[r2SCAN+rVV10] tetragonal C₈Cs₄N₈S₈U in No. 85: in-plane (ab) electron effective mass = 16 m₀